DFT results

* PdPmSb (F-43m): r2SCAN+rVV10 NN Pd–Sb separation 2.88 Å, NN Pm–Pd separation 2.88 Å
* Al$_4$Co$_5$Fe (P4/mmm), (110)-oriented surface, 6.0 Å film: r2SCAN meta-GGA electronic density of states near the Fermi level (within about 0.2 eV) 0.460 states/eV per atom, spin polarisation near the Fermi level -4.65 %, largest on-site spin moment 3.126 μB
* Hf$_3$N$_2$Zr (C2/m): r2SCAN meta-GGA average partial charge on hafnium by Bader partitioning 1.01 e, average partial charge on zirconium by Bader partitioning 1.23 e, average partial charge on nitrogen by Bader partitioning -1.97 e
* Cu3Au-type GeMn$_3$: r2SCAN+DMFT at 600 K with a fixed double counting relative DMFT spectral weight of the magnetic ions at the poorer gap edge (taken as 0 for no gap or a gap set by a wide band) 0.00 %, DMFT lasting moment m averaged over the Mn sites 2.63 μB
* Ga$_2$PSb (I-42d): r2SCAN meta-GGA elastic shear modulus 45 GPa, Young's modulus of elasticity 110 GPa
* Ag$_{10}$SrZn$_2$ (Fmmm): r2SCAN meta-GGA Ag 4d electron count per atom (filled states) 9.9, DOS-weighted average of E − E$_F$ over occupied Ag 4d states -4.90 eV, Zn 3d electron count per atom (filled states) 10, DOS-weighted average of E − E$_F$ over occupied Zn 3d states -7.67 eV
* AuIn$_2$O$_6$Sc (P-1): r2SCAN meta-GGA wavenumber of the lowest-lying optical phonon at the Brillouin zone centre (negative if imaginary) 101.5 cm^-1, ε$_∞$ (isotropic average) 5.363, n$_∞$ (orientational average) 2.316
* Ga$_4$RhZn (I4/mcm): r2SCAN meta-GGA bare plasma frequency ω$_{pl}$ 5.09 eV, rms band velocity at the Fermi level 6.59 ×10⁵ m/s, ρ$_{0λ}$ product 13.1 ×10⁻¹⁶ Ω m², minimum plasma energy ħω_p 4.96 eV, maximum plasma frequency 5.35 eV, ρλ product along the best axis 11.8 ×10⁻¹⁶ Ω m²
* Br$_6$Rb$_3$Sn (R-3): r2SCAN+rVV10 bulk elastic modulus 8 GPa
* BeBr$_4$InLi (P2$_1$/m): r2SCAN+rVV10 electron mass 6° off the c-axis 0.69 m₀, conduction-band effective mass along b 0.76 m₀, m$_e$* at 6° from the (100) plane normal 5.0 m₀
* BiHfTi$_4$ (C2/m): r2SCAN meta-GGA Bi 6p electron count per atom (filled states) 3.8, DOS-weighted average of E − E$_F$ over occupied Bi 6p states -3.83 eV
* AlInN$_4$Sc$_2$ (P3m1): LDA+SOC calculated minimum direct band gap 1.938 eV
* Se$_2$Si (P2$_1$/c), N on the Se site (N$_{\mathrm{Se}}$), site 4e at 0.42 0.17 0.4, in the growth that favours it most: r2SCAN+rVV10 with HSE06 band edges (remark: further charges may be stable) defect formation energy at mid-gap 1.49 eV
* MgInMoO4 (Imma), O 1s core level: HSE06 hybrid DFT BE relative to the VBM 528.91 eV
* amorphous Ti53Ta30Nb11Si6 oxide: r2SCAN+rVV10 (remark: a learned potential made the glass) density (d) 5.327 g cm⁻³, Young's modulus of elasticity 100.383 GPa, average cation CN 5.592, mean bond length ⟨d⟩ 1.941 Å, formation energy per atom -3.118 eV per atom
* ScPtGe (Pnma): PBEsol + SOC rms Fermi velocity 0.47 ×10⁶ m/s, logarithmic average phonon frequency ω$_{log}$ 13 meV, root-mean-square phonon energy ħω_2 weighted by electron–phonon coupling 16 meV, λ⟨ω²⟩ 110 meV², phonon energy at which the cumulative electron-phonon coupling λ(ω) reaches half its total 13 meV, maximum phonon energy 34 meV
* Pt$_3$RhW (C2/c): r2SCAN meta-GGA CIELAB lightness L* 86, CIE 1976 a* coordinate -1, b* 0.00, CIELAB chroma C* 1
* cubic KMgF$_3$(100)/hexagonal WSe$_2$(0001) junction: r2SCAN+rVV10 work of separation per unit area 0.349 J/m², shortest interatomic distance across the interface 3.00 Å, interface dipole potential 0.0802 eV
* Cl$_8$CuGa$_2$K (P-3): r2SCAN+rVV10 energy above hull (E$_{hull}$) 28 meV atom⁻¹, cohesive energy (E$_{coh}$) 3.25 eV per atom, theoretical density 2.99 g cm⁻³
* Ti3Ag2Ge3 (P1): r2SCAN meta-GGA magnetic moment 0.0 μB per atom
* Pt$_5$Rh$_6$Ru (Immm): r2SCAN meta-GGA spectral reflectance R(λ) at 450 nm 76 %, spectral reflectance R(λ) at 550 nm 79 %, spectral reflectance R(λ) at 633 nm 81 %, spectral reflectance R(λ) at 650 nm 81 %
* CaS$_6$Sr (C2): HSE06 hybrid DFT calculated electronic band gap 2.0 eV
* Hg$_2$InLi$_2$ (P4/mbm): r2SCAN meta-GGA average partial charge on lithium by Bader partitioning 0.87 e, average partial charge on mercury by Bader partitioning -0.86 e, average partial charge on indium by Bader partitioning -0.02 e
* Co(0001) on Sr2TiO4(001) (K2NiF4 structure): r2SCAN+rVV10 equilibrium interface separation d$_{eq}$ 2.46 Å
* InLa$_2$ (P-6m2), (10-10)-oriented surface, terminated by a half layer of La over LaIn: r2SCAN meta-GGA surface energy averaged over both terminations 0.88 J/m², mean direction-averaged surface stress (tensile positive) 0.8 N/m
* Mo$_3$Se$_8$W (P-6m2): GFN1-xTB (tight binding) (remark: doubtful: it relaxed to a cell whose proportions differ from the given one's by over 8%; without LO-TO splitting) highest-frequency Γ mode without LO–TO splitting 302 cm^-1
* GdIrIn (P-62m): r2SCAN meta-GGA (remark: the magnetic order is undecided) magnetic moment 0.0 μB per atom
* CsPrMnTe3 (Cmcm): r2SCAN+rVV10 (remark: without scattering by spins) κ$_{lat}$ along the a axis at 300 K from the phonon Boltzmann equation in r2SCAN 1.57 W m⁻¹ K⁻¹, κ$_{ph}$(300 K) parallel to b from the Peierls–Boltzmann equation at the r²SCAN level 0.42 W m⁻¹ K⁻¹, c-axis lattice thermal conductivity at 300 K from the Boltzmann transport equation with r2SCAN 1.03 W m⁻¹ K⁻¹, Tr(κ$_L$)/3 of the isotopically pure material at 300 K (BTE, r2SCAN functional) 1.01 W m⁻¹ K⁻¹, max. principal κ$_L$ (300 K, BTE, r2SCAN) 1.57 W m⁻¹ K⁻¹
* MgSiO3 (Pbcn), (001) surface: r2SCAN meta-GGA surface energy 1.3 J/m²
* Ru$_9$VW$_2$ (P4/mmm): r2SCAN meta-GGA average Bader volume per V atom 9.2 Å³, average Bader volume per W atom 13.1 Å³, average Bader volume per Ru atom 14.6 Å³
* F$_6$PdPt (P2$_1$/c): r2SCAN meta-GGA effective mass of electrons along the ab-plane normal 1.9 m₀, effective mass of electrons along the crystallographic a axis 3.6 m₀, conduction-band effective mass along b 4.7 m₀
* LaAuGe (P63mc), neutral Au vacancy, Au-rich: r2SCAN meta-GGA unrelaxed defect formation energy 1.63 eV